Computed values

Q: What does PBEsol give for GeSi10C5 (P3m1)?
A: The volume of the unit cell is 228.6 Å³ and the number of atoms in the cell is 16.

Q: What does r²SCAN give for tetragonal InCoFe6 (P4/mmm)?
A: The volume of the unit cell (Z = 1) is 101.8 Å³.

Q: What does SevenNet-0 (machine-learned potential) give for orthorhombic NiCoB (Fmmm)?
A: The volume of the unit cell (Z = 8) is 209.6 Å³.

Q: What does GFN1-xTB (tight binding) give for RuCo3Si8 (Cmmm)?
A: The volume of the unit cell (Z = 2) is 345.1 Å³.